Simulation summary

Formula & Space group & Method & Result \\
\hline
rhombohedral BaHf4Se8 & R-3m, no. 166 & r²SCAN+rVV10 & unit cell volume (hexagonal axes, 39 atoms) 1133 Å³ \\
cubic Fe5Ni3 & Im-3m, no. 229 & MEAM (force field) & unit-cell volume 186.2 Å³; number of formula units Z 2 \\
hexagonal CGa2Mo2 & P63/mmc, no. 194 & SevenNet-l3i5 (machine-learned potential) & volume of the conventional unit cell 148.2 Å³; number of atoms in the cell 10 \\
monoclinic As6PbSn5 & Cm, no. 8 & BEEF-vdW & unit cell volume 731.7 Å³; number of atoms in the cell 24 \\
Cs2YBi & Cmcm & r2SCAN meta-GGA & conventional cell volume (Z = 4) 1003 Å³ \\
trigonal BaCu2Ge2Y & P-3m1, no. 164 & revTPSS & conventional cell volume 130.2 Å³; number of atoms in the cell 6 \\
Ti2SiGe3 & Pm & PET-OMat-S (machine-learned potential) & unit cell volume 95.42 Å³; number of formula units Z 1 \\
cubic sodium tetraselenoantimonate & - & r2SCAN meta-GGA & volume of the unit cell (Z = 2) 419.9 Å³; volume per atom 26.25 Å³ \\